Computed values

Q: What does r2SCAN+rVV10 give for TiUBa$_2$S$_6$ (space group C2/m, no. 12)?
A: The mean energy of the filled titanium 3d states measured from the Fermi level is -3.32 eV, the n(S 3p) per atom summed over filled states is 4.8 and the mean energy of the filled sulfur 3p states measured from the Fermi level is -3.23 eV.

Task: estimate the r2SCAN result for V$_3$Se$_2$S$_2$ (space group C2/m, no. 12).
Answer: mean Bader effective charge Q$_B$ of V 1.40 e, mean Bader effective charge Q$_B$ of Se -1.01 e and mean Bader effective charge Q$_B$ of S -1.09 e